DFT results

crystal & space group & system & method & result \\
\hline
monoclinic PtTaS$_{2}$Se$_{2}$ & P2/m, No. 10 & 2 GPa & r²SCAN+D3(BJ) & longest Se–X distance (X = first-shell neighbor) 2.589 Å; volume change -4.708 % \\
orthorhombic LuSe$_{5}$ & Cmcm, No. 63 & -3% biaxial strain parallel to (010) & r²SCAN+D3(BJ) & longest Se–X distance (X = first-shell neighbor) 2.981 Å; strain component in the direction normal to (010) 0.875 % \\